Simulation summary

Compound	Symmetry	System	Method	Remark	E_form [eV]
CsGeO6I	P312	neutral O vacancy, 27-atom cell, from the pure elements	SevenNet-l3i5 (machine-learned potential)	-	1.10
K2AgVS4	C2/c	neutral S self-interstitial, 32-atom cell, from the pure elements	r2SCAN	-	0.93
TiNbCSn	P-3m1	neutral vacant Nb site, 32-atom cell, from the pure elements	HSE06	doubtful: it includes the strain energy of another functional's geometry	2.98
La3Pd4Zn4	Immm	neutral Zn vacancy, Zn-rich	r2SCAN	-	1.19
Hf5Fe2Au	I4/mcm	neutral vacant Hf site (14-fold site), 32-atom cell, from the pure elements	r2SCAN	-	2.28
BaZn2GeSi	I4mm	neutral Ge vacancy, 25-atom cell, from the pure elements	PBEsol	-	1.76
PtAl4Si	P4/mmm	neutral vacant Si site, 24-atom cell, from the pure elements	PET-OMat-S (machine-learned potential)	-	1.15
TiTaMo2Al8	Imm2	neutral vacant Al site (next to 8 Al, 2 Mo, 1 Ta and 1 Ti), 36-atom cell, from the pure elements	mBEEF	doubtful: it includes the strain energy of another functional's geometry	1.43
BaMg6Ga4	P-6m2	neutral Ga vacancy (9-fold site), 33-atom cell, from the pure elements	r2SCAN	-	1.66
Ga4Al2PAs5	R3	neutral vacant Al site (site 2 of 2), 48-atom cell, from the pure elements	PET-OMat-S (machine-learned potential)	-	3.36
SrMg3SiN4	I41/a	neutral vacant Mg site, site 16f at 0.02 0.41 0.56, Mg-rich	r2SCAN	-	5.27
TiTa3V8	P3m1	neutral V vacancy (site 2 of 4), 36-atom cell, from the pure elements	PBEsol	-	2.26
Cd7SnS2Se6	P1	neutral S vacancy (next to 4 Cd and 2 Sn), 32-atom cell, from the pure elements	r2SCAN+D3(BJ)-ATM	doubtful: it includes the strain energy of another functional's geometry	2.64
Mn3Pd4Zn	I4/mmm	neutral vacant Pd site, 32-atom cell, from the pure elements	r2SCAN	-	1.90
chalcopyrite ZnSiAs2	-	neutral vacant Zn site, Zn-rich	r2SCAN	-	2.53
Ga4N3As	Pm	neutral vacant N site (site 4 of 6), 32-atom cell, from the pure elements	PBEsol	-	2.76
Sr3Pt4Ga7	P-1	neutral Pt vacancy (5-fold site), 28-atom cell, from the pure elements	PBEsol	-	2.19
CaLaBi6	P4/mmm	neutral Bi vacancy (next to 8 Bi, 2 Ca and 2 La), 32-atom cell, from the pure elements	HSE06	doubtful: it includes the strain energy of another functional's geometry	0.43
1T-ZrSe2	-	neutral vacant Se site, Se-rich	r2SCAN+rVV10	-	3.07
Mg3Ag12Al	P4/mmm	neutral Ag vacancy (site 4 of 5), 32-atom cell, from the pure elements	r2SCAN	-	0.78
GaAl2P3	P3m1	neutral vacant P site (next to 3 Al and 1 Ga), 24-atom cell, from the pure elements	r2SCAN+D3(BJ)	doubtful: it includes the strain energy of another functional's geometry	4.49
Nb2CN	Cmc21	neutral Nb vacancy, 32-atom cell, from the pure elements	optPBE-vdW	doubtful: it includes the strain energy of another functional's geometry	4.11
Hf2Zr2MoC5	R3m	neutral Hf-on-Zr antisite (site 1 of 2), 30-atom cell, from the pure elements	PBEsol	doubtful: the cells may differ in a second way, such as a distortion that only some of them made, so their differences needn't come from the stated change	-0.14
V3Mo5	Im-3m	neutral vacant Mo site (next to 2 Mo and 6 V), 32-atom cell, Mo-rich	r2SCAN	-	3.88